CuInSe₃Zr (Cmcm, No. 63) by DFT-r2SCAN -> mean Bader charge (Cu) 0.32 e, mean Bader charge (In) 0.72 e, mean Bader charge (Zr) 1.99 e, mean Bader charge (Se) -1.01 e